DFT results

| crystal | space group | functional | result |
|---|---|---|---|
| monoclinic Y₆AsBi₃Sb₂ | No. 5 | DFT (PBEsol) | unit cell volume 684.9 Å³; number of atoms in the cell 24 |
| cubic AlTaO₄ | No. 216 | r2SCAN+D3(BJ)-ATM | unit cell volume 564.4 Å³; number of formula units Z 4; volume per atom 23.52 Å³ |